Calculated properties

With DFT-r2SCAN, we obtain for MgZnAl$_{2}$ (I4/mmm, tetragonal) an energy above hull of 93 meV/atom, a cohesive energy of 2.56 eV/atom, a states at Fermi level of 0.34 per eV per atom, an unenhanced Sommerfeld coefficient of 3.20 mJ/(mol K²) and a density of 3.50 g/cm³.
Calculations on Ge$_{2}$SbS$_{3}$ (P2$_{1}$/m, monoclinic) with r2SCAN+rVV10 yield an isochoric heat capacity (50 K) of 48.6 J/(mol K), an isochoric heat capacity (100 K) of 91.8 J/(mol K), an isochoric heat capacity (200 K) of 127.8 J/(mol K), an isochoric heat capacity (298 K) of 138.6 J/(mol K), an isochoric heat capacity (600 K) of 147.0 J/(mol K) and an isochoric heat capacity (1000 K) of 148.8 J/(mol K).